DFT results

Crystal; Space group; Case; Functional; Remark; Result
Pb4SnS3Se2; Imm2; -; PBEsol; -; volume per atom 26.4 A^3/atom
rhombohedral Ni2Cu3; R-3m, No. 166; -; r2SCAN with spin–orbit coupling; -; "orbital moment per Ni atom (M ∥ c) 0.037 Bohr magnetons; Ni orbital moment for magnetization along the a axis 0.028 Bohr magnetons"
trigonal CsUVBr6; P312, No. 149; -; r2SCAN+U+rVV10; -; splitting between the top valence band and the next same-spin band 0.00 eV
tetragonal UFe2P2; I4/mmm, No. 139; -; r²SCAN; -; "interband ε2 at 3 eV 10; interband ε2 at 5 eV 10"
Pm-3m Ca3PN(110) on F-43m CdTe(110); -; -; r2SCAN+rVV10; -; "interfacial work of separation 1.10 J/m^2; closest atomic contact across the interface 2.23 Å; dipole-induced potential shift at the interface -2.17 eV"
Li2MnSiO4; Pc; -; r2SCAN+U; -; "distance to the convex hull 7 meV per atom; ρ 3.14 g/cm3"
Ba2Ni3Fe8Sb2O22; C2/m; -; r2SCAN+U; -; magnetization M 0.49 μB per atom
hexagonal ruthenium trioxide (RuO3); P6_322, No. 182; -; r2SCAN+rVV10; -; volume per atom 10.4 A^3/atom
rhombohedral Pb3EuI8; R-3m, No. 166; -; r2SCAN+rVV10; -; formation energy from the elements -1.01 eV/atom
rhombohedral Tl3PaU3Te8; R-3m, No. 166; -; r2SCAN+rVV10; -; "distance to the convex hull 28 meV per atom; cohesive energy of the solid 4.32 eV/atom; ρ 7.68 g/cm3; E_form (SOC) -0.808 eV/atom"
In4GaP3Sb2; R3m; +0.8% biaxial strain in the (11-20) plane; PBEsol; -; volume per atom 28.1 A^3/atom
Zn6InO8; Fm-3m; -; MACE-MPA-0 (machine-learned potential); without LO-TO splitting; top zone-centre optical mode 482 1/cm
triclinic C2H9N5O7; P-1, No. 2; -; rev-vdW-DF2; -; calculated band gap Eg 1.79 eV
orthorhombic TiVSb; Pmmn, No. 59; 121Sb Mössbauer resonance; r²SCAN; -; "isomer shift (IS) at the Sb site relative to InSb 2.40 mm/s; quadrupole coupling eQV_zz at the Sb site -0.83 mm/s; electric field gradient Vzz at Sb 1.90 ×10²¹ V/m²; antimony electric field gradient (EFG) asymmetry parameter 0.37"
P63/mmc Ti(0001) on Cmcm HfTe5(010); -; -; r2SCAN+rVV10; -; "interfacial work of separation 2.60 J/m^2; closest atomic contact across the interface 2.59 Å; Φ(Ti) − Φ(HfTe5) 0.06 eV"
diamond cubic silicon; Fd-3m, No. 227; substitutional indium atom adjacent to a substitutional arsenic atom; HSE06; -; "Eb for Fermi energy at the valence band edge (> 0 is attractive) 0.67 eV; Eb for Fermi energy at mid-gap (> 0 is attractive) 0.81 eV; Eb for Fermi energy at the conduction band edge (> 0 is attractive) 0.81 eV; Eb for neutral pair from neutral constituents (> 0 is attractive) 1.81 eV"